1. In3Ga2As2Bi3 (R3m, no. 160): PET-MAD-S 1.6+D3(BJ) (machine-learned potential) volume of the conventional unit cell (hexagonal axes) 936.5 Å³, number of formula units Z 3
2. ScB5N6 (R32): PET-MAD-S 1.6+D3(BJ) (machine-learned potential) volume of the conventional unit cell (hexagonal axes) 347.9 Å³, number of formula units Z 3
3. Al2In5P4As3 (R3m, no. 160): PBE volume of the conventional unit cell (hexagonal axes) 1091 Å³, number of atoms in the cell 42
4. V3B2 (P4/mbm, no. 127): MS1 volume of the conventional unit cell (10 atoms) 98.31 Å³
5. AgAuCaSr (F-43m, no. 216): HSE06 volume of the conventional unit cell 438.9 Å³, number of formula units Z 4
6. Fe4Tl3F13 (I4/mmm, no. 139): r2SCAN volume of the conventional unit cell (40 atoms) 540.0 Å³, volume per atom 13.50 Å³
7. CdAg3 (Pm-3m, no. 221): PET-OMat-S (machine-learned potential) volume of the conventional unit cell (4 atoms) 74.29 Å³
8. Rh2YB2C (I4/mmm, no. 139): LDA volume of the conventional unit cell 142.1 Å³, number of formula units Z 2
9. Hf3TaNb2C6 (C2/m): PET-MAD-S 1.6 (machine-learned potential) volume of the conventional unit cell 281.4 Å³, number of formula units Z 2
10. Bi4GeSe4 (P-3m1, no. 164): r2SCAN+D4 volume of the conventional unit cell 262.5 Å³, number of atoms in the cell 9
11. CeMoO4Cl (Pc): r2SCAN+rVV10 volume of the conventional unit cell (28 atoms) 432.9 Å³
12. Zn6P3I2Br (P31m, no. 157): r2SCAN volume of the conventional unit cell 306.7 Å³, number of atoms in the cell 12